First-principles data

At the GGA-PBEsol level, In5N2PAs2 (space group Cm, monoclinic) shows a unit cell volume of 433.8 Å³ and a number of formula units Z of 2.
According to LAK, Ti4N (space group Pm-3m) has a unit cell volume (5 atoms) of 74.56 Å³.
At the PET-MAD-S 1.6 (machine-learned potential) level, MgCd2BeSe4 (space group Pm) shows a unit cell volume of 200.1 Å³, a number of formula units Z of 1 and a volume per atom of 25.01 Å³.
According to GGA-PBEsol, silver orthovanadate (Ag3VO4) (space group Imm2, orthorhombic) has a unit cell volume of 227.4 Å³ and a number of atoms in the cell of 16.
According to HSE, Ag3GaTe4 (space group I-42m) has a unit cell volume (16 atoms) of 495.6 Å³.
At the r²SCAN level, Sc4SiSeS2 (space group P2/m, monoclinic) shows a unit cell volume of 153.0 Å³ and a number of atoms in the cell of 8.
At the r²SCAN level, LuYCo6B4 (space group P6/mmm, hexagonal) shows a unit cell volume of 127.0 Å³ and a number of atoms in the cell of 12.
At the PET-OMat-S (machine-learned potential) level, WMoCr (space group P3m1, trigonal) shows a unit cell volume (6 atoms) of 87.34 Å³.
According to r²SCAN, Mg3Zr2N3 (space group I4/mmm, tetragonal) has a unit cell volume (Z = 2) of 224.6 Å³ and a volume per atom of 14.04 Å³.
According to GGA-PBE, Li4Hf2MoWO12 (space group C2, monoclinic) has a unit cell volume of 503.7 Å³, a number of formula units Z of 2 and a volume per atom of 12.59 Å³.
At the MACE-MPA-0 (machine-learned potential) level, Pd5AuSn4 (space group Immm, orthorhombic) shows a unit cell volume (20 atoms) of 394.8 Å³.
At the r2SCAN+rVV10 level, ordered Ta0.5Nb0.5S2 (space group Pm, monoclinic) shows a unit cell volume (6 atoms) of 118.3 Å³ and a volume per atom of 19.71 Å³.